First-principles data

compound  space group  case  theory  remark  result
K2LiAlP2  Ibam, orthorhombic  Ba-on-K substitution  r2SCAN with HSE06 band edges  further charges may be stable  number of unpaired spins in charge state +1 0.00; number of unpaired spins in charge state 0 1
SrGa2O4  P21, monoclinic  Mg-on-Ga substitution, Wyck. 2a, frac. coords. 0.29 0.33 0.81  r2SCAN with HSE06 band edges  -  number of unpaired spins in charge state +2 1; number of unpaired spins in charge state +1 0.00; number of unpaired spins in charge state 0 1; number of unpaired spins in charge state -1 0.00
Cu2InAlTe4  I-42m, tetragonal  Si-on-Al substitution  r2SCAN+rVV10 with HSE06 band edges  -  number of unpaired spins in charge state +1 0.00; number of unpaired spins in charge state 0 1; number of unpaired spins in charge state -1 0.00
GaAl2N3  Cm, monoclinic  Al self-interstitial  r2SCAN with HSE06 band edges  further charges may be stable  number of unpaired spins in charge state +3 0.00; number of unpaired spins in charge state +1 0.00; number of unpaired spins in charge state 0 1; number of unpaired spins in charge state -1 0.00
chalcopyrite CuGaTe2  I-42d  interstitial Ga  r2SCAN+rVV10 with HSE06 band edges  -  number of unpaired spins in charge state +1 0.00; number of unpaired spins in charge state 0 1; number of unpaired spins in charge state -1 0.00
pyrochlore Tm2Ti2O7  -  Mn-on-Ti substitution  r2SCAN with HSE06 band edges  further charges may be stable  number of unpaired spins in charge state +3 0.00; number of unpaired spins in charge state 0 3; number of unpaired spins in charge state -1 4; number of unpaired spins in charge state -2 5